Calculated properties

Formula, Symmetry, Functional, Result
D022 VPt3, I4/mmm, r²SCAN, cell volume 117.8 Å³; number of formula units Z 2; volume per atom 14.73 Å³
SrRh, "Cmcm, #63", r²SCAN, cell volume 220.7 Å³; number of atoms in the cell 8; volume per atom 27.59 Å³
Mo3Fe, "Pm-3n, #223", AM05, cell volume (8 atoms) 113.4 Å³
Zr2NbCu, "P4/nmm, #129", r2SCAN+rVV10, cell volume 150.5 Å³; number of formula units Z 2
antiperovskite Sc3InN, Pm-3m, GGA-PBE, cell volume (Z = 1) 89.44 Å³; volume per atom 17.89 Å³
Na5CuN2, "I4/mmm, #139", WC, cell volume (Z = 2) 368.4 Å³
SnGeSi2S8, "Imm2, #44", SevenNet-l3i5 (machine-learned potential), cell volume 494.7 Å³; number of formula units Z 2; volume per atom 20.61 Å³
LaBi3Ge5HBO17, "P1, #1", r2SCANh, cell volume 396.8 Å³; number of atoms in the cell 28
Bi2FeCrO6, "P21, #4", r²SCAN, cell volume 240.2 Å³; number of atoms in the cell 20
BaPtO2, "Cmcm, #63", HSE, cell volume 308.5 Å³; number of formula units Z 4
CaLaCd2, "Fm-3m, #225", HSE, cell volume (16 atoms) 473.2 Å³
MgInAlO4, "R3m, #160", GGA-PBE, "cell volume (hexagonal axes, Z = 3) 241.9 Å³"
HgCl2, "Fm-3m, #225", HSE06+D3, cell volume (12 atoms) 282.9 Å³
TiAs, "P213, #198", MACE-MPA-0 (machine-learned potential), cell volume (8 atoms) 127.6 Å³
BaCu2O2, "I41/amd, #141", vdW-DF-C09, cell volume (Z = 4) 322.6 Å³
Ca16LuBi31O64, "Cm, #8", r2SCAN+rVV10, cell volume (224 atoms) 3774 Å³
CuAl7As8, F-43m, r²SCAN, cell volume 1444 Å³; number of formula units Z 4
Sr2IrN2, "I4/mmm, #139", r²SCAN, cell volume (Z = 2) 190.7 Å³
Pd3Zn, Pm-3m, HISS, cell volume (4 atoms) 58.41 Å³
La4YSn3, "I4/mcm, #140", r²SCAN, cell volume (32 atoms) 1022 Å³; volume per atom 31.93 Å³
MgGeN2, "P3m1, #156", AM05, cell volume (Z = 1) 49.09 Å³
AgAlSiTe4, "I-4, #82", LDA, cell volume (Z = 2) 401.4 Å³
B4O5S, "P1, #1", r2SCAN+rVV10, cell volume 124.8 Å³; number of atoms in the cell 10
SnZrSe3Te, "P3m1, #156", r2SCAN+rVV10, cell volume 163.7 Å³; number of atoms in the cell 6